Simulation summary

Nd$_{3}$O$_{6}$B (No. 36); PBE; unit cell volume (Z = 4) 582.0 Å³; volume per atom 14.55 Å³
Cu$_{2}$AgPt (No. 166); PBEsol; unit cell volume (hexagonal axes) 330.1 Å³; number of formula units Z 6
RbMg(CO3)F (P-62m); r2SCAN; unit cell volume 277.0 Å³; number of formula units Z 3
hexagonal GaYO$_{3}$ (No. 185); MACE-MPA-0 (machine-learned potential); unit cell volume (Z = 6) 382.1 Å³
ReW$_{2}$O$_{9}$ (No. 65); PBE; unit cell volume (Z = 2) 334.8 Å³
Sc3Se5 (P-1); r2SCAN+rVV10; unit cell volume (Z = 4) 769.3 Å³
BaAg2SnS4 (I222); r2SCAN+D3; unit cell volume (Z = 2) 395.4 Å³
AlTi (No. 164); PBE; unit cell volume (Z = 2) 67.73 Å³
EuSrNBr (No. 10); r2SCAN; unit cell volume 189.0 Å³; number of atoms in the cell 8; volume per atom 23.62 Å³
Tm2CrPtGe2 (Pmmn); PBE; unit cell volume (24 atoms) 461.0 Å³; volume per atom 19.21 Å³
Ga$_{3}$InN$_{2}$As$_{2}$ (No. 156); PET-OMat-S (machine-learned potential); unit cell volume (8 atoms) 146.7 Å³
Ni$_{2}$ZrSi$_{2}$ (No. 139); TM; unit cell volume 134.1 Å³; number of atoms in the cell 10
Al$_{3}$Ga$_{2}$InAs$_{6}$ (No. 156); PBEsol+SOC; unit cell volume (Z = 1) 283.3 Å³
NaLaMoO5 (P4/nmm); PBEsol; unit cell volume 251.9 Å³; number of formula units Z 2
B2 CdLu; PBEsol; unit cell volume (Z = 1) 47.11 Å³
AuAgSiSSe$_{2}$ (No. 4); HSE06 (remark: doubtful: the cells may differ in a second way, such as a distortion that only some of them made, so their differences needn't come from the stated change); unit cell volume 341.1 Å³; number of atoms in the cell 12